First-principles data

We ran HSE06 hybrid DFT on ScAg3As2O8 (C2/m) (at 8 GPa) and found that its lowest zone-center optical phonon frequency (negative if imaginary) is -46.06 cm⁻¹. We ran MACE-MPA-0 (machine-learned potential) on A15 AlV$_3$ and found that its lowest zone-center optical phonon frequency (negative if imaginary) is 74.60 cm⁻¹. When NiIrMo$_2$ (P4/mmm, no. 123) is calculated with PET-OMat-S (machine-learned potential), the lowest zone-center optical phonon frequency (negative if imaginary) is 134.2 cm⁻¹. We ran SevenNet-0 (machine-learned potential) on CuPt$_2$Hf (I4/mmm, no. 139) and found that its lowest zone-center optical phonon frequency (negative if imaginary) is 87.33 cm⁻¹. When ZnSc$_2$La (P4/mmm, no. 123) is calculated with DFT (PBEsol), the lowest zone-center optical phonon frequency (negative if imaginary) is 88.39 cm⁻¹. We ran DFT (PBEsol) on ZrSnCl$_6$ (R$\bar{3}$, no. 148) (uniaxial ε_[0001] = +1.6%, ε$_⊥$ = 0) and found that its lowest zone-center optical phonon frequency (negative if imaginary) is 48.37 cm⁻¹. We ran SevenNet-0 (machine-learned potential) on VSrF$_6$ (R$\bar{3}$m, no. 166) and found that its lowest zone-center optical phonon frequency (negative if imaginary) is 21.37 cm⁻¹. When HgCd2S2Se (R3m) (on the lattice of HgMg2S2Se) is calculated with PET-OMAD-S (machine-learned potential), the lowest zone-center optical phonon frequency (negative if imaginary) is 17.85 cm⁻¹. We ran PET-OMAD-S (machine-learned potential) on Cd$_2$Hg$_2$MgS$_5$ (Imm2, no. 44) (at the lattice parameters of MgHg$_2$Zn$_2$S$_5$) and found that its lowest zone-center optical phonon frequency (negative if imaginary) is -25.18 cm⁻¹. When Ge$_2$Sn (Imm2, no. 44) is calculated with DFT (PBEsol) (remark: metallic, and in good metals electrons carry most of the heat; the lattice part leaves out scattering by electrons, so may be too high), the lowest zone-center optical phonon frequency (negative if imaginary) is 53.13 cm⁻¹, the mean phonon thermal conductivity κ$_{ph}$ at a temperature of 300 K is 20.33 W/m-K and the mean κ$_{lat}$ of the monoisotopic crystal at room temperature is 21.71 W/m-K. When SnAg$_2$MgTe$_4$ (I$\bar{4}$, no. 82) (uniaxial strain ε = +2.4% along [100]) is calculated with HSE06 hybrid DFT, the lowest zone-center optical phonon frequency (negative if imaginary) is 30.82 cm⁻¹. We ran BEEF-vdW on C$_2$H$_3$AuClN (P2$_1$/m, no. 11) (remark: doubtful: it relaxed to a cell whose proportions differ from the given one's by over 8%) and found that its lowest zone-center optical phonon frequency (negative if imaginary) is 18.81 cm⁻¹. When Cd$_2$Pt$_2$La (I4/mmm, no. 139) is calculated with DFT (PBEsol), the lowest zone-center optical phonon frequency (negative if imaginary) is 64.17 cm⁻¹, the 300 K lattice-scattering resistivity in the basal plane is 21.99 μΩ-cm, the phonon-limited resistivity along the c axis at room temperature is 17.98 μΩ-cm, the λ$_{ep}$ is 0.412 and the electron MFP at room temperature is 7.663 nm. We ran DFT-LDA on PbV$_2$ (I4/mmm, no. 139) and found that its lowest zone-center optical phonon frequency (negative if imaginary) is 147.3 cm⁻¹. We ran EAM (force field) on Ti4Al3 (P6/mmm) (+1.5% shear strain between [1-100] and [0001]) (remark: doubtful: it relaxed to a cell whose proportions differ from the given one's by over 8%) and found that its lowest zone-center optical phonon frequency (negative if imaginary) is 140.9 cm⁻¹. When Au$_3$PdTa$_2$ (P4mm, no. 99) is calculated with DFT (PBEsol), the lowest zone-center optical phonon frequency (negative if imaginary) is 73.24 cm⁻¹. When ZnHfMg (P4/nmm, no. 129) is calculated with DFT (PBEsol), the lowest zone-center optical phonon frequency (negative if imaginary) is 89.67 cm⁻¹, the 300 K lattice-scattering resistivity in the basal plane is 32.63 μΩ-cm, the phonon-limited resistivity along the c axis at room temperature is 63.24 μΩ-cm, the λ$_{ep}$ is 0.660 and the electron MFP at room temperature is 3.654 nm. We ran HSE06 hybrid DFT on Bi$_2$HfBa (R$\bar{3}$m, no. 166) and found that its lowest zone-center optical phonon frequency (negative if imaginary) is 70.99 cm⁻¹. When Sn$_3$AuBa (I4mm, no. 107) is calculated with DFT (PBEsol), the lowest zone-center optical phonon frequency (negative if imaginary) is 48.12 cm⁻¹. We ran DFT (PBEsol) on MgHg$_3$Se$_4$ (R3m, no. 160) and found that its lowest zone-center optical phonon frequency (negative if imaginary) is 19.15 cm⁻¹. We ran r2SCAN meta-GGA on RuWO5 (I4mm) (remark: doubtful) and found that its lowest zone-center optical phonon frequency (negative if imaginary) is -162.9 cm⁻¹. We ran r2SCAN meta-GGA on ZnTi$_3$ (P6$_3$/mmc, no. 194) and found that its lowest zone-center optical phonon frequency (negative if imaginary) is 121.0 cm⁻¹. When AlBN$_2$ (R3m, no. 160) (pressurized to 10 GPa) is calculated with r2SCAN meta-GGA, the lowest zone-center optical phonon frequency (negative if imaginary) is 161.4 cm⁻¹, the mean phonon thermal conductivity κ$_{ph}$ at a temperature of 300 K is 65.32 W/m-K, the phonon thermal conductivity perpendicular to the c-axis at room temperature is 73.81 W/m-K and the mean κ$_{lat}$ of the monoisotopic crystal at room temperature is 66.86 W/m-K. We ran MEAM (force field) on Fe$_3$Mn$_2$ (Fmmm, no. 69) (pressurized to 3 GPa) and found that its lowest zone-center optical phonon frequency (negative if imaginary) is 60.80 cm⁻¹.